Calculated properties

With SCAN, we obtain for MnTaMoIr (space group #216) (remark: doubtful) a magnetization M of 0.77 Bohr magnetons per atom.
Calculations on Ra5Nb4O15 (space group P-3m1) with DFT (r2SCAN) yield a magnetization M of 0.00 Bohr magnetons per atom.
With DFT (r2SCAN), we obtain for Mg3Ni4Ga (space group #139) a magnetization M of 0.15 Bohr magnetons per atom.
Calculations on Co3Ni12Cu (space group P4/mmm) with DFT (r2SCAN) yield a magnetization M of 0.89 Bohr magnetons per atom.
With DFT (r2SCAN), we obtain for ScZr3Zn8 (space group #156) a magnetization M of 0.38 Bohr magnetons per atom.
With DFT (r2SCAN), we obtain for Zr19Te36 (space group #164) a magnetization M of 0.00 Bohr magnetons per atom.
With DFT (r2SCAN), we obtain for MnZr3N5 (space group #10) a magnetization M of 0.00 Bohr magnetons per atom.
With r2SCAN+U, we obtain for SrV2(PO4)2·2H2O (space group #12) a magnetization M of 0.00 Bohr magnetons per atom.
With r2SCANh, we obtain for Sr3AgZr4(AsO4)8 (space group #1) (remark: the magnetic order is undecided) a magnetization M of 0.02 Bohr magnetons per atom.
With DFT (r2SCAN), we obtain for Ag3RhBr2F6 (space group #12) a magnetization M of 0.14 Bohr magnetons per atom.
Calculations on Fe2CoNi8 (space group #12) with DFT (r2SCAN) yield a magnetization M of 1.23 Bohr magnetons per atom.
Calculations on Na2USnSe4 (space group P2/m) with r2SCAN+rVV10 yield a magnetization M of 0.00 Bohr magnetons per atom.
Calculations on Sc2Ti2O7 (space group C2/m) with PBE0 yield a magnetization M of 0.00 Bohr magnetons per atom.
With r2SCAN+U, we obtain for CuZnF4 (space group #15) a magnetization M of 0.00 Bohr magnetons per atom.
Calculations on SrCr3(P2O7)2 (space group #14) with r2SCAN+U yield a magnetization M of 0.00 Bohr magnetons per atom.
Calculations on K2Se3 (space group #36) with r2SCAN+rVV10 yield a magnetization M of 0.00 Bohr magnetons per atom.
With r2SCAN+U, we obtain for CaPuV2O8 (space group #119) a magnetization M of 0.33 Bohr magnetons per atom.
Calculations on La3Fe2Ru4 (space group #2) with DFT (r2SCAN) yield a magnetization M of 0.00 Bohr magnetons per atom.
Calculations on LiCuV2O6 (space group #2) with r2SCAN+U yield a magnetization M of 0.00 Bohr magnetons per atom.
Calculations on CaCr2As2 (space group P-3m1) with hybrid DFT (HSE06) (remark: not the ground state) yield a magnetization M of 1.60 Bohr magnetons per atom.
Calculations on NaCa2PuF8 (space group #139) with DFT (r2SCAN) yield a magnetization M of 0.42 Bohr magnetons per atom.
Calculations on FeCo3Ni3 (space group #160) with MS-B86bl yield a magnetization M of 1.41 Bohr magnetons per atom.
Calculations on Bi2Cu2ScO4Se2 (space group #139) with r2SCAN+rVV10 yield a magnetization M of 0.00 Bohr magnetons per atom.
With DFT (r2SCAN), we obtain for SrLa3 (space group #123) a magnetization M of 0.00 Bohr magnetons per atom.